Calculated properties

When amorphous Hf55Zr26Ti19 oxide is calculated with r2SCAN+rVV10 (remark: a learned potential made the glass), the mean Z*_Hf is 5.13 e, the mean Z*_O is -2.54 e, the mean Z*_Ti is 4.85 e and the mean Z*_Zr is 5.17 e.

When melt-quenched amorphous B36H37Si27 (2.069 g/cc) is calculated with r2SCAN+rVV10 (remark: a learned potential made the glass), the mean Z*_B is -0.08 e, the mean Z*_H is -0.42 e and the mean Z*_Si is 0.71 e.

When melt-quenched amorphous Ga2O3-In2O3 (molar ratio 64:36) is calculated with r2SCAN+rVV10 (remark: a learned potential made the glass), the mean Z*_Ga is 2.94 e, the mean Z*_In is 3.25 e and the mean Z*_O is -2.05 e.

We ran r2SCAN+rVV10 on melt-quenched amorphous In12Si35Te53 (at.%) (remark: a learned potential made the glass) and found that its mean Z*_In is 2.48 e, its mean Z*_Si is 1.15 e and its mean Z*_Te is -1.31 e.

We ran r2SCAN+rVV10 on melt-quenched amorphous In2O3–SiO2–Ga2O3–SnO2 (29.9 mol% In2O3, 35 mol% SiO2, 16.1 mol% Ga2O3, 19 mol% SnO2) (remark: a learned potential made the glass) and found that its mean Z*_Ga is 2.92 e, its mean Z*_In is 3.27 e, its mean Z*_O is -1.95 e, its mean Z*_Si is 3.25 e and its mean Z*_Sn is 3.92 e.

When melt-quenched amorphous SnO2–In2O3–Al2O3 (65.8 mol% SnO2, 20.8 mol% In2O3, 13.4 mol% Al2O3) is calculated with r2SCAN+rVV10 (remark: a learned potential made the glass), the mean Z*_Al is 2.91 e, the mean Z*_In is 3.33 e, the mean Z*_O is -2.06 e and the mean Z*_Sn is 4.02 e.

When amorphous Al54Y46 oxynitride with 12% N is calculated with r2SCAN+rVV10 (remark: a learned potential made the glass), the mean Z*_Al is 2.63 e, the mean Z*_N is -2.46 e, the mean Z*_O is -2.16 e and the mean Z*_Y is 3.65 e.

When amorphous Ge31Se53Te16 is calculated with r2SCAN+rVV10 (remark: a learned potential made the glass), the mean Z*_Ge is 2.37 e, the mean Z*_Se is -1.31 e and the mean Z*_Te is -0.18 e.

We ran r2SCAN+rVV10 on amorphous Sb22As20S32Se26 (remark: a learned potential made the glass) and found that its mean Z*_As is 1.74 e, its mean Z*_S is -1.89 e, its mean Z*_Sb is 3.11 e and its mean Z*_Se is -1.66 e.

When melt-quenched amorphous ZnO–Al2O3 (80.2 mol% ZnO, 19.8 mol% Al2O3) is calculated with r2SCAN+rVV10 (remark: a learned potential made the glass), the mean Z*_Al is 2.65 e, the mean Z*_O is -1.92 e and the mean Z*_Zn is 2.03 e.

We ran r2SCAN+rVV10 on amorphous B56Si44 oxide (remark: a learned potential made the glass) and found that its mean Z*_B is 2.22 e, its mean Z*_O is -1.56 e and its mean Z*_Si is 3.27 e.

When melt-quenched amorphous Si0.66Al0.26Ba0.08O1.01N0.52 is calculated with r2SCAN+rVV10 (remark: a learned potential made the glass), the mean Z*_Al is 2.69 e, the mean Z*_Ba is 2.69 e, the mean Z*_N is -2.16 e, the mean Z*_O is -1.84 e and the mean Z*_Si is 3.13 e.